Compound  Symmetry  Theory  Result
V₃CaO₈  No. 12  r2SCAN+U  elastic modulus c46 -5.7 GPa
Ru₂NiYB  No. 123  DFT-r2SCAN  elastic modulus c11 388 GPa; elastic modulus c12 105 GPa; elastic modulus c13 100 GPa; elastic modulus c33 327 GPa; elastic modulus c44 79.3 GPa; elastic modulus c66 81.9 GPa
Ga₈Co₄Sc  No. 139  DFT-r2SCAN  elastic modulus c11 236 GPa; elastic modulus c12 83.4 GPa; elastic modulus c13 69.6 GPa; elastic modulus c33 217 GPa; elastic modulus c44 67.6 GPa; elastic modulus c66 66.1 GPa
C₈H₈N₂O₃  No. 2  r2SCAN+rVV10  elastic modulus c45 -2.1 GPa; elastic modulus c46 -0.2 GPa; elastic modulus c56 -1.4 GPa
Ti₆CSb  No. 148  DFT-r2SCAN  elastic modulus c15 -4.3 GPa
PtNi₃La₂Ge₄  No. 115  DFT-r2SCAN  elastic modulus c11 208 GPa; elastic modulus c12 58.4 GPa; elastic modulus c13 104 GPa; elastic modulus c33 176 GPa; elastic modulus c44 78.0 GPa; elastic modulus c66 32.7 GPa
C8H9BrF3NO  P1  r2SCAN+rVV10  elastic modulus c44 8.4 GPa; elastic modulus c55 5.7 GPa; elastic modulus c66 3.9 GPa; elastic modulus c14 -0.6 GPa; elastic modulus c15 -0.7 GPa; elastic modulus c16 0.8 GPa
Hf4ZnAlC2  P-6m2  DFT-r2SCAN  elastic modulus c11 296 GPa; elastic modulus c12 81.3 GPa; elastic modulus c13 65.0 GPa; elastic modulus c33 244 GPa
C₁₀H₂₂O₂  No. 14  r2SCAN+rVV10  elastic modulus c44 9.3 GPa; elastic modulus c55 15.0 GPa; elastic modulus c66 8.8 GPa; elastic modulus c15 3.2 GPa; elastic modulus c25 6.1 GPa; elastic modulus c35 7.6 GPa
VMnMgF₆  No. 102  r2SCAN+U  elastic modulus c11 122 GPa; elastic modulus c12 96.8 GPa; elastic modulus c13 76.9 GPa; elastic modulus c33 179 GPa; elastic modulus c44 34.4 GPa; elastic modulus c66 89.0 GPa
Na₂Cu₂Si₄O₁₁·2H₂O  No. 2  DFT-r2SCAN  elastic modulus c24 1.7 GPa; elastic modulus c25 -9.8 GPa; elastic modulus c26 -18.0 GPa; elastic modulus c34 12.1 GPa; elastic modulus c35 -12.0 GPa; elastic modulus c36 -8.9 GPa
SnZnAgSc  No. 47  DFT-r2SCAN  elastic modulus c11 135 GPa; elastic modulus c12 71.8 GPa; elastic modulus c13 60.5 GPa; elastic modulus c22 134 GPa; elastic modulus c23 55.9 GPa; elastic modulus c33 110 GPa
RhCuZnIn  F-43m  DFT-r2SCAN  elastic modulus c11 152 GPa; elastic modulus c12 145 GPa; elastic modulus c44 63.6 GPa
Cs₂LiNdB₂O₆  No. 57  DFT-r2SCAN  elastic modulus c44 20.1 GPa; elastic modulus c55 28.3 GPa; elastic modulus c66 26.5 GPa
Mn₄CsO₈  No. 12  r2SCAN+U  elastic modulus c44 4.7 GPa; elastic modulus c55 5.1 GPa; elastic modulus c66 69.7 GPa; elastic modulus c15 1.8 GPa; elastic modulus c25 -1.0 GPa; elastic modulus c35 1.7 GPa
XeNO₃F  No. 14  r2SCAN+rVV10  elastic modulus c11 29.9 GPa; elastic modulus c12 12.1 GPa; elastic modulus c13 8.6 GPa; elastic modulus c22 24.5 GPa; elastic modulus c23 10.9 GPa; elastic modulus c33 28.8 GPa